DFT results

r2SCAN+rVV10 gives CuAu-type copper indium diselenide a field gradient Vzz (Cu) of -0.51 ×10²¹ V/m², a field gradient's asymmetry (Cu) of 0.00, a quadrupole coupling size (Cu) of 2.72 MHz, a highest NQR line (Cu) of 1.36 MHz, a field gradient Vzz (In) of -0.71 ×10²¹ V/m² and a field gradient's asymmetry (In) of 0.00.

HSE06 hybrid DFT gives CuAu$_2$Ni (space group Pmmm) a calculated band gap of 0.0 eV.

HSE06 hybrid DFT gives a substitutional La impurity at the Ca site in Sn$_2$CdCaSe$_4$ (space group P2/m) a transition level above valence band (+1/0) of 0.27 eV and a transition level below conduction band (+1/0) of 0.00 eV.

r2SCAN meta-GGA gives Au$_2$CaSi$_2$ (space group I4/mmm) a superconducting gap of 0.020 meV, a London penetration depth of 41 nm, a coherence length of 7200 nm, a Sommerfeld coefficient with phonon enhancement of 4.1 mJ/(K² mol of formula units), a states of both spins at Fermi level of 0.25 per eV per atom and a plasma energy of 5.7 eV.

r2SCAN meta-GGA gives ZnPd$_3$Sr$_4$ (space group Pmm2) (remark: metallic, and in good metals electrons carry most of the heat) a bulk over shear modulus of 2.13, a longitudinal sound speed of 3.31 km/s, a transverse sound speed of 1.78 km/s, a mean sound speed of 1.99 km/s, a Debye temperature of 194 K and a minimum lattice thermal conductivity of 0.41 W/(m K).

r2SCAN+rVV10 predicts that C$_{10}$H$_{18}$Cl$_2$N$_2$O$_4$Zn (space group C2/c) has a mean Bader charge (N) of -1.12 e, a mean Bader charge (H) of 0.16 e, a mean Bader charge (Zn) of 1.26 e, a mean Bader charge (C) of 0.46 e, a mean Bader charge (O) of -1.27 e and a mean Bader charge (Cl) of -0.69 e.

phonons alone in r2SCAN, at 300 K predicts that VTi$_2$ScB$_8$ (space group Fmmm) has a mean free path of electrons at 300 K in r2SCAN of 24.1 nm.

PBEsol+DMFT at 600 K with U = 3.9 eV and a fixed double counting gives Zr2VBi (space group I4/mcm) (u: 3.9, double counting: fixed, bands: pbesol, kelvin: 600) a magnetic ions' share of the states at the poorer edge of the gap by DMFT, taken as 0 if there is no gap or a wide band sets it of 0.00 %.